TiTaB2 in Amm2 was studied in r2SCAN, where its wavelength of the reflectance dip equals 450 nm and its reflectance at the dip equals 42 %. Within r2SCAN, Sc6BiP2Te3 in C2/m is found to have a wavelength of the reflectance dip of 450 nm and a reflectance at the dip of 33 %. Within r2SCAN, Y3IrIn5 in P-62m is found to have a wavelength of the reflectance dip of 520 nm and a reflectance at the dip of 46 %. Ti3Fe2Rh in P4/mmm was studied in r2SCAN, where its wavelength of the reflectance dip equals 460 nm and its reflectance at the dip equals 48 %. Within r2SCAN, cubic Laves phase YFe2 is found to have a wavelength of the reflectance dip of 440 nm and a reflectance at the dip of 48 %. Within r2SCAN+rVV10, C26H22N6S8 in P-1 is found to have a wavelength of the reflectance dip of 500 nm and a reflectance at the dip of 7 %. Hf2MnAg in P4/mmm was studied in r2SCAN, where its wavelength of the reflectance dip equals 610 nm and its reflectance at the dip equals 47 %. Within r2SCAN, Sc2Pd8As in P4/mmm is found to have a wavelength of the reflectance dip of 740 nm and a reflectance at the dip of 54 %.